First-principles data

AM05 gives Sr4Ga6O12S [I-43m] a cell volume per atom of 19 Å³ per atom.